First-principles data

U2(C2O4)F6·2H2O [C2/c]; r2SCAN+U; rms displacement at 298 K (F, a) 0.112 Å; rms displacement at 298 K (F, b) 0.117 Å; rms displacement at 298 K (F, c) 0.105 Å
chantalite (CaAl2SiO4(OH)4); r²SCAN; rms displacement at 298 K (Si, c) 0.061 Å; rms displacement at 298 K (Si, perpendicular to c) 0.061 Å; rms displacement at 298 K (O, c) 0.081 Å; rms displacement at 298 K (O, perpendicular to c) 0.079 Å
ZnInGaTe4 [I-4, no. 82]; r2SCAN+rVV10; rms displacement at 298 K (Zn, c) 0.134 Å; rms displacement at 298 K (Zn, perpendicular to c) 0.126 Å; rms displacement at 298 K (In, c) 0.114 Å; rms displacement at 298 K (In, perpendicular to c) 0.123 Å; rms displacement at 298 K (Ga, c) 0.117 Å; rms displacement at 298 K (Ga, perpendicular to c) 0.115 Å
Ba3Fe3TaSi2O14 [P321, no. 150]; r2SCAN+U; rms displacement at 298 K (Si, c) 0.075 Å; rms displacement at 298 K (Si, perpendicular to c) 0.077 Å; rms displacement at 298 K (O, c) 0.100 Å; rms displacement at 298 K (O, perpendicular to c) 0.108 Å
SrB2O4 [P21/c, no. 14]; r²SCAN; rms displacement at 298 K (O, a) 0.074 Å; rms displacement at 298 K (O, b) 0.069 Å; rms displacement at 298 K (O, c) 0.068 Å
ZnCo(PO4)(OH) [P-1, no. 2]; r2SCAN+U; rms displacement at 298 K (O, a) 0.101 Å; rms displacement at 298 K (O, b) 0.093 Å; rms displacement at 298 K (O, c) 0.112 Å
Ca3GeSe4 [Pmm2]; r2SCAN+rVV10; rms displacement at 298 K (Se, a) 0.096 Å; rms displacement at 298 K (Se, b) 0.098 Å; rms displacement at 298 K (Se, c) 0.098 Å
NaNd(SO4)2 [P-1]; r²SCAN; rms displacement at 298 K (Na, a) 0.129 Å; rms displacement at 298 K (Na, b) 0.130 Å; rms displacement at 298 K (Na, c) 0.181 Å; rms displacement at 298 K (Nd, a) 0.070 Å; rms displacement at 298 K (Nd, b) 0.076 Å; rms displacement at 298 K (Nd, c) 0.083 Å
Zn3ScGaO6 [R3m, no. 160]; r²SCAN; rms displacement at 298 K (O, c) 0.079 Å; rms displacement at 298 K (O, perpendicular to c) 0.076 Å
monoclinic Gd2MoO6; r²SCAN; rms displacement at 298 K (Gd, a) 0.072 Å; rms displacement at 298 K (Gd, b) 0.071 Å; rms displacement at 298 K (Gd, c) 0.069 Å; rms displacement at 298 K (Mo, a) 0.067 Å; rms displacement at 298 K (Mo, b) 0.071 Å; rms displacement at 298 K (Mo, c) 0.067 Å
LaPd2Al3 [P6/mmm, no. 191]; r²SCAN; rms displacement at 298 K (La, c) 0.081 Å; rms displacement at 298 K (La, perpendicular to c) 0.075 Å; rms displacement at 298 K (Pd, c) 0.078 Å; rms displacement at 298 K (Pd, perpendicular to c) 0.094 Å; rms displacement at 298 K (Al, c) 0.082 Å; rms displacement at 298 K (Al, perpendicular to c) 0.087 Å
CsOsH2Br8 [P-1, no. 2]; r2SCAN+rVV10; rms displacement at 298 K (Cs, a) 0.180 Å; rms displacement at 298 K (Cs, b) 0.184 Å; rms displacement at 298 K (Cs, c) 0.194 Å; rms displacement at 298 K (Os, a) 0.150 Å; rms displacement at 298 K (Os, b) 0.141 Å; rms displacement at 298 K (Os, c) 0.121 Å
CaGa4O7 [C2/c, no. 15]; r²SCAN; rms displacement at 298 K (O, a) 0.107 Å; rms displacement at 298 K (O, b) 0.096 Å; rms displacement at 298 K (O, c) 0.093 Å
AlVAsO6 [P42nm, no. 102]; r2SCAN+U; rms displacement at 298 K (O, c) 0.056 Å; rms displacement at 298 K (O, perpendicular to c) 0.063 Å
MgMn(SeO4)2 [I-4m2, no. 119]; r2SCAN+U; rms displacement at 298 K (Mg, c) 0.102 Å; rms displacement at 298 K (Mg, perpendicular to c) 0.114 Å; rms displacement at 298 K (Mn, c) 0.082 Å; rms displacement at 298 K (Mn, perpendicular to c) 0.095 Å; rms displacement at 298 K (Se, c) 0.070 Å; rms displacement at 298 K (Se, perpendicular to c) 0.085 Å
SrYCuS3 [Pnma]; r²SCAN; rms displacement at 298 K (Cu, a) 0.102 Å; rms displacement at 298 K (Cu, b) 0.116 Å; rms displacement at 298 K (Cu, c) 0.111 Å; rms displacement at 298 K (S, a) 0.091 Å; rms displacement at 298 K (S, b) 0.083 Å; rms displacement at 298 K (S, c) 0.088 Å
TaZn2 [P63/mmc, no. 194]; r²SCAN; rms displacement at 298 K (Ta, c) 0.057 Å; rms displacement at 298 K (Ta, perpendicular to c) 0.058 Å; rms displacement at 298 K (Zn, c) 0.072 Å; rms displacement at 298 K (Zn, perpendicular to c) 0.071 Å
VAu2 [Immm, no. 71]; r²SCAN; rms displacement at 298 K (V, a) 0.088 Å; rms displacement at 298 K (V, b) 0.081 Å; rms displacement at 298 K (V, c) 0.070 Å; rms displacement at 298 K (Au, a) 0.087 Å; rms displacement at 298 K (Au, b) 0.085 Å; rms displacement at 298 K (Au, c) 0.071 Å
LiGdCl4 [I41/a, no. 88]; r²SCAN; rms displacement at 298 K (Li, c) 0.183 Å; rms displacement at 298 K (Li, perpendicular to c) 0.139 Å; rms displacement at 298 K (Gd, c) 0.101 Å; rms displacement at 298 K (Gd, perpendicular to c) 0.112 Å; rms displacement at 298 K (Cl, c) 0.130 Å; rms displacement at 298 K (Cl, perpendicular to c) 0.138 Å
TiSnO4 [I-4m2]; r²SCAN; rms displacement at 298 K (Ti, c) 0.061 Å; rms displacement at 298 K (Ti, perpendicular to c) 0.077 Å; rms displacement at 298 K (Sn, c) 0.063 Å; rms displacement at 298 K (Sn, perpendicular to c) 0.059 Å; rms displacement at 298 K (O, c) 0.072 Å; rms displacement at 298 K (O, perpendicular to c) 0.091 Å
BaAgBiSe3 [P21/m, no. 11]; r2SCAN+rVV10; rms displacement at 298 K (Ag, a) 0.167 Å; rms displacement at 298 K (Ag, b) 0.138 Å; rms displacement at 298 K (Ag, c) 0.129 Å; rms displacement at 298 K (Ba, a) 0.122 Å; rms displacement at 298 K (Ba, b) 0.096 Å; rms displacement at 298 K (Ba, c) 0.115 Å
ZrV2Se4 [Cm, no. 8]; r²SCAN; rms displacement at 298 K (Se, a) 0.083 Å; rms displacement at 298 K (Se, b) 0.081 Å; rms displacement at 298 K (Se, c) 0.080 Å
Nb2Co2AlSb [I-42d, no. 122]; r²SCAN; rms displacement at 298 K (Sb, c) 0.060 Å; rms displacement at 298 K (Sb, perpendicular to c) 0.058 Å
CoGa2TiO6 [R3, no. 146]; r2SCAN+U; rms displacement at 298 K (O, c) 0.076 Å; rms displacement at 298 K (O, perpendicular to c) 0.068 Å